Computed values

Compound, Symmetry, Theory, Remark, Result
CdAlCl4, "P-3, #147", G0W0 with the Bethe-Salpeter equation (from r2SCAN), "estimated for the indirect exciton, with the direct one at 4.42 eV", computed G0W0+BSE optical gap 4.13 eV
Na3AgCl4, "Pm-3m, #221", G0W0 with the Bethe-Salpeter equation (from r2SCAN), "estimated for the indirect exciton, with the direct one at 5.03 eV", computed G0W0+BSE optical gap 2.80 eV
NaAg2TaTe4, "P-42m, #111", G0W0 with the Bethe-Salpeter equation (from r2SCAN), "estimated for the indirect exciton, with the direct one at 1.95 eV", computed G0W0+BSE optical gap 1.75 eV
K2VO2(AsO4), "P1, #1", G0W0 with the Bethe-Salpeter equation (from r2SCAN), -, computed G0W0+BSE optical gap 3.26 eV; lowest direct excitonic transition energy from G₀W₀ and the Bethe–Salpeter equation 3.27 eV; computed exciton binding energy Eb accounted for in the optical band gap 2.40 eV
K2HgF2, "I4/mmm, #139", G0W0 with the Bethe-Salpeter equation (from r2SCAN), "estimated for the indirect exciton, with the direct one at 3.78 eV", computed G0W0+BSE optical gap 1.94 eV
Cs2TiOF4, "P4mm, #99", G0W0 with the Bethe-Salpeter equation (from r2SCAN), -, computed G0W0+BSE optical gap 4.25 eV; lowest direct excitonic transition energy from G₀W₀ and the Bethe–Salpeter equation 4.26 eV; computed exciton binding energy Eb accounted for in the optical band gap 3.41 eV
RbAlO2, "Fd-3m, #227", G0W0 with the Bethe-Salpeter equation (from r2SCAN), -, computed G0W0+BSE optical gap 5.93 eV; lowest direct excitonic transition energy from G₀W₀ and the Bethe–Salpeter equation 5.94 eV; computed exciton binding energy Eb accounted for in the optical band gap 0.69 eV
BaSrHg2O4, "R-3m, #166", G0W0 with the Bethe-Salpeter equation (from r2SCAN), -, computed G0W0+BSE optical gap 3.68 eV; lowest direct excitonic transition energy from G₀W₀ and the Bethe–Salpeter equation 3.68 eV; computed exciton binding energy Eb accounted for in the optical band gap 0.95 eV
Cs2NbO2N, "Pnma, #62", G0W0 with the Bethe-Salpeter equation (from r2SCAN), -, computed G0W0+BSE optical gap 3.37 eV; lowest direct excitonic transition energy from G₀W₀ and the Bethe–Salpeter equation 3.37 eV; computed exciton binding energy Eb accounted for in the optical band gap 0.94 eV
MgGaSe2Br, "P3m1, #156", G0W0 with the Wannier-Mott model (from r2SCAN), with the Wannier-Mott model standing in for that equation, computed G0W0+BSE optical gap 2.58 eV
K2MgSiSe4, "I-42m, #121", G0W0 with the Bethe-Salpeter equation (from r2SCAN), -, computed G0W0+BSE optical gap 4.09 eV; lowest direct excitonic transition energy from G₀W₀ and the Bethe–Salpeter equation 4.09 eV; computed exciton binding energy Eb accounted for in the optical band gap 0.43 eV
two-layer pseudowollastonite (CaSiO3), C2/c, G0W0 with the Bethe-Salpeter equation (from r2SCAN), -, computed G0W0+BSE optical gap 7.17 eV; lowest direct excitonic transition energy from G₀W₀ and the Bethe–Salpeter equation 7.22 eV; computed exciton binding energy Eb accounted for in the optical band gap 0.77 eV
Ga5Al(BO3)6, "P-1, #2", G0W0 with the Bethe-Salpeter equation (from r2SCAN), -, computed G0W0+BSE optical gap 7.06 eV; computed exciton binding energy Eb accounted for in the optical band gap 0.54 eV
CsGaS2-mC16, C2/c, G0W0 with the Bethe-Salpeter equation (from r2SCAN), -, computed G0W0+BSE optical gap 4.40 eV; lowest direct excitonic transition energy from G₀W₀ and the Bethe–Salpeter equation 4.46 eV; computed exciton binding energy Eb accounted for in the optical band gap 0.81 eV